GaRh2V (#123); r2SCAN; conventional cell volume 53.88 Å³; number of formula units Z 1; volume per atom 13.47 Å³
Mo2TcO8 (C2/m); r2SCAN+U; conventional cell volume (22 atoms) 317.9 Å³
half-Heusler BiCuMg; PET-OMAD-S (machine-learned potential); conventional cell volume 254.0 Å³; number of atoms in the cell 12
LaSr (#164); HSE06; conventional cell volume (Z = 2) 187.3 Å³